DFT results

Q: What does HSE06 hybrid DFT give for inverse spinel NiCo2O4 in Imma, #74?
A: The net magnetization is 0.29 Bohr magnetons per atom.
Experimentally, NiCo2O4 (spinel, Fd-3m) has a saturation moment per atom of 0.214 μB (0 K).

Q: What does PET-OMat-S (machine-learned potential) give for trigonal IrPd2NiSi2 in P3m1, #156?
A: The lowest q = 0 optical phonon frequency ν_opt (minus sign if imaginary) is 100.3 cm-1.

Q: What does r2SCAN meta-GGA give for orthorhombic LiAl7Si2N10 in Pca21, #29?
A: The formation energy is -1.52 eV per atom.

Task: estimate the HSE06 hybrid DFT result for orthorhombic Ca3SnS4 in Pmn21, #31.
Answer: computed smallest direct gap 1.46 eV

Task: estimate the rev-vdW-DF2 result for trigonal Lu4O4TeSe in P-3m1, #164.
Answer: net magnetization 0.00 Bohr magnetons per atom

Task: estimate the r2SCAN meta-GGA result for rhombohedral K7Nb6SbO21 in R-3m, #166.
Answer: formation energy -2.63 eV per atom

Task: estimate the HSE06 hybrid DFT result for BaPtF6 in R-3m.
Answer: V/N 15.0 Å^3/atom

Task: estimate the r²SCAN with independent particles and HSE06's gap, at 589 nm result for MgTi5As2O16 in Cmmm.
Answer: birefringence Δn at 589 nm for a photon energy below the direct gap 0.220 and n at 589 nm (for ħω < direct E_g) 2.35

Q: What does r2SCAN meta-GGA give for orthorhombic Rb2TaNbO6 in Pmm2, #25 (at 20 gigapascals)?
A: The computed band gap is 2.32 eV.

Task: estimate the PBEsol+DMFT at 600 K with a fixed double counting, paramagnetic result for tetragonal Mn2ZnAl2Si2 in I4/mmm, #139 (double counting: fixed, kelvin: 600).
Answer: PM-state E_gap (DMFT) 0.0 eV, DFT+DMFT mass enhancement factor 1.2, γ per formula unit (DMFT) 2.1 mJ/(mol K²), DMFT long-time local moment along one axis in the paramagnetic state, maximum over sites 0.0 Bohr magnetons and largest single-axis instantaneous local moment from dynamical mean-field theory 1.75 Bohr magnetons

Task: estimate the r2SCAN meta-GGA result for Mg2Ru4IrSi3 in R-3m.
Answer: shear elastic modulus 105 GPa and Young's modulus of elasticity 271 GPa

Q: What does r2SCAN meta-GGA give for tetragonal LiFeIr2 in P4/mmm, #123?
A: The formation energy is -0.12 eV per atom.